| Compound | Symmetry | System | Functional | Remark | Result | measured |
|---|---|---|---|---|---|---|
| Ba3SrNb2O9 | P63/m | (10-14) surface, ending in 2 O over O | DFT-r2SCAN | - | calculated gap at face 3.23 eV | - |
| NiTeO$_2$ | No. 1 | - | r2SCAN+U | - | distance to the next valence band of its spin 0.22 eV | - |
| 4H-SiC | - | Si-site Ga, Wyckoff position 2b at (1/3, 2/3, 0.25) | r2SCAN with HSE06 band edges | further charges may be stable | transition level above valence band (0/-1) 0.37 eV; transition level below conduction band (0/-1) 2.77 eV | SiC (4H, P63mc): defect level above the valence band = 0.29 eV (for Ga, shallow acceptor), defect level above the valence band = 250 meV (for Ga, acceptor, photoluminescence) |
| Zr$_4$Co$_2$In$_4$Sn | No. 10 | - | DFT-r2SCAN | - | volume 20 Å³/atom | - |